1. ScSbSe3 in P2_1/m, no. 11, zirconium substituting for scandium: r2SCAN+rVV10 with HSE06 band edges ZPL energy for hole capture by the 0 charge state 0.82 eV, reorganization energy for hole capture by the q = 0 defect 0.12 eV, free-to-bound emission peak (radiative hole capture, initial q = 0) 0.70 eV, PL FWHM (300 K, hole capture, initial charge 0) 0.19 eV
2. FeNi14Sb in P4/mmm, no. 123: r²SCAN formation enthalpy -0.01 eV per atom
3. Eu(SeO3)Cl in Pnma, no. 62: r2SCAN shifted to the HSE06 gap computed blueshift of the absorption onset from the bandgap 0.01 eV, E_onset (direct absorption, α = 10/μm) 2.75 eV, α_dir(589 nm) 0.00 per μm, ideal solar conversion efficiency of a 0.5 micron thick PV cell without phonon-assisted absorption 8.3 %
4. AgMgVO4 in Pnma, no. 62, electrons: HSE06 with spin–orbit coupling thermoelectric power (TEP) at 600 K with doping of 1e+18 per cubic centimetre -684 μV K⁻¹, thermoelectric power (TEP) at 600 K with doping of 1e+19 per cubic centimetre -487 μV K⁻¹, thermoelectric power (TEP) at 600 K with doping of 1e+20 per cubic centimetre -298 μV K⁻¹, thermoelectric power (TEP) at 600 K with doping of 1e+21 per cubic centimetre -154 μV K⁻¹
5. Zn2SiGeP4 in Pm, 1 + 1 superlattice: r²SCAN mass per unit volume 3.771 g/cm³, average nearest-neighbour interatomic distance 2.265 Å, length of lattice vector a 6.587 Å, unit-cell parameter b 3.811 Å, unit cell dimension c 6.616 Å, lattice parameter β (conventional cell) 109.6 deg
6. ScFe6Ge4 in R-3m, no. 166: r²SCAN density of states at the Fermi level 0.26 per eV per atom
7. Cs3Sc2NpTe6 in C2/m, no. 12: r2SCAN+rVV10 computed direct band gap 0.91 eV, computed E_g^SOC 0.64 eV
8. Ge/Si0.40625Ge0.59375 heterojunction on Ge(110): HSE06 with spin–orbit coupling conduction band offset (Si0.40625Ge0.59375 relative to Ge) -0.080 eV, valence band offset (Ge relative to Si0.40625Ge0.59375) 0.262 eV, computed energy gap of Ge 0.716 eV, computed energy gap of Si0.40625Ge0.59375 0.899 eV
9. Mg3Ti2O7 in Cmc21: HSE06 computed direct band gap 4.62 eV, mass per unit volume 3.88 g/cm³, energy relative to competing phases 74 meV atom⁻¹
10. Mg5ZnSb2As2 in P3m1, no. 156, temperature: 300, bands: hse06, carriers: electrons, doping: 19: AMSET without the carriers' screening of phonons (r2SCAN's bands fitted to HSE06's, with spin-orbit coupling) AMSET-predicted Seebeck coefficient α at 300 K for 10¹⁹ cm⁻³ electron doping -248 μV K⁻¹, peak n-type thermoelectric power factor S²σ at 300 K from AMSET 16.2 μW/(cm K²), maximum n-type power factor along the best axis at 300 K (AMSET) 19.3 μW/(cm K²), ratio of the maximum n-type power factor along the best axis to the worst-axis power factor at the same carrier concentration (AMSET, 300 K) 2.0, ZT at optimal n-type doping (T = 300 K, assumed κ_L) 0.37
11. NaSn2(PO4)3 in R-3c, no. 167, interstitial oxygen, optimal growth conditions for forming the defect: r2SCAN with HSE06 band edges (remark: further charges may be stable) energy of formation for net charge +2 with the electron chemical potential at the VBM 2.58 eV, energy of formation for net charge +1 with the electron chemical potential at the VBM 2.03 eV, energy of formation for net charge 0 with the electron chemical potential at the VBM 3.25 eV, energy of formation for net charge -1 with the electron chemical potential at the VBM 6.85 eV, energy of formation for net charge -2 with the electron chemical potential at the VBM 10.28 eV
12. La6RhPd3 in P2_1/c, no. 14: r²SCAN La 5d PDOS at E_F (states/eV/La atom) 1.07, La 4f PDOS at E_F (states/eV/La atom) 0.10, Rh 4d PDOS at E_F (states/eV/Rh atom) 0.14, Pd 4d PDOS at E_F (states/eV/Pd atom) 0.089